Calculated properties

Formula; Symmetry; Method; Remark; Result
Cs2AlPu3O12; C2/m, #12; r²SCAN+U; -; "unit cell volume 601.2 Å³; number of formula units Z 2"
Ti2TaNbCo12; P4/mmm, #123; SevenNet-0 (machine-learned potential); -; "unit cell volume (16 atoms) 189.5 Å³; volume per atom 11.85 Å³"
VClF; Pmma, #51; r²SCAN+U; -; unit cell volume (6 atoms) 108.1 Å³
La2Ni2I; Ama2, #40; r²SCAN; -; "unit cell volume 527.2 Å³; number of atoms in the cell 20"
CV2; Pbcn; PET-OMAD-S (machine-learned potential); -; unit cell volume (Z = 4) 127.3 Å³
W6CdSiSe6; P-6; PET-OMat-S (machine-learned potential); -; "unit cell volume (14 atoms) 285.3 Å³; volume per atom 20.38 Å³"
BaAg2O2; P6/mmm, #191; r²SCAN+rVV10; -; "unit cell volume 87.25 Å³; number of atoms in the cell 5"
NaH2I; P2_1/m, #11; SCAN+rVV10; -; "unit cell volume (Z = 2) 185.8 Å³; volume per atom 23.22 Å³"
Te2SeO7; Pnma; r²SCAN+D4; -; "unit cell volume 607.2 Å³; number of formula units Z 4"
La3ZnSn2; P4/mmm; GGA-PBEsol; -; unit cell volume (6 atoms) 165.2 Å³
LaRuF7; P2_1/c, #14; r²SCAN+rVV10; -; "unit cell volume 495.0 Å³; number of formula units Z 4"
SrSbPO6; P312; LAK; -; "unit cell volume 115.4 Å³; number of atoms in the cell 9"
NiCuBe6; Fm-3m, #225; r²SCAN; -; "unit cell volume 274.9 Å³; number of atoms in the cell 32"
CaPb2; P63/mmc; DFT-LDA; -; "unit cell volume 174.7 Å³; number of atoms in the cell 6"
Li4PtO4; I4/m, #87; DFT-LDA; doubtful: it relaxed to a cell whose proportions differ from the given one's by over 8%; "unit cell volume 162.7 Å³; number of atoms in the cell 18"
InB4N5; Cm; r²SCAN; -; "unit cell volume (20 atoms) 147.9 Å³; volume per atom 7.395 Å³"
HfTiSe2Te2; P2/m, #10; r²SCAN+rVV10; -; unit cell volume (6 atoms) 160.2 Å³
Nb2MnAu9; P4/mmm; PET-OMat-S (machine-learned potential); -; "unit cell volume (Z = 1) 215.5 Å³; volume per atom 17.96 Å³"
L12 TiRh3; -; GGA-PBEsol; -; "unit cell volume 54.81 Å³; number of atoms in the cell 4"
HfCoIn5; P4/mmm, #123; r²SCAN; -; "unit cell volume 144.8 Å³; number of formula units Z 1; volume per atom 20.68 Å³"
Ca5La2Mn8O24; Pm, #6; r²SCAN+U; -; unit cell volume (Z = 1) 418.5 Å³
lithium uranate; Cmmm, #65; r²SCAN; -; "unit cell volume 179.0 Å³; number of atoms in the cell 14"
L12 ScGa3; -; GGA-PBE; -; "unit cell volume 69.93 Å³; number of atoms in the cell 4"
ruthenium dioxide; C2/m, #12; r²SCAN; -; "unit cell volume 199.9 Å³; number of formula units Z 6"